Computed values

At the PET-OMat-S (machine-learned potential) level, Y2IrPdC in P4/mmm shows a unit cell volume (Z = 1) of 95.27 Å³.
At the DFT-r2SCAN level, C3N3NbTa5 in Amm2, no. 38 shows a unit cell volume of 283.3 Å³, a number of atoms in the cell of 24 and a volume per atom of 11.81 Å³.
According to r²SCAN+rVV10, Bi2Co3CuSnZr3 in P3m1, no. 156 has a unit cell volume of 179.1 Å³, a number of atoms in the cell of 10 and a volume per atom of 17.91 Å³.
At the rVV10 level, AlB2P3 in Amm2, no. 38 shows a unit cell volume of 458.6 Å³ and a number of atoms in the cell of 24.
According to r²SCAN+rVV10, AlClO3Sr2 in P4/nmm, no. 129 has a unit cell volume of 208.0 Å³ and a number of atoms in the cell of 14.
According to r²SCAN+SOC, Nb2Ta4Mo3 in P-3m1 has a unit cell volume (9 atoms) of 153.4 Å³ and a volume per atom of 17.05 Å³.
At the DFT-PBE level, TiSiC2 in P63mc shows a unit cell volume (8 atoms) of 94.58 Å³ and a volume per atom of 11.82 Å³.
At the DFT-PBE level, ZrTa3C4 in Pm-3m shows a unit cell volume of 92.74 Å³ and a number of formula units Z of 1.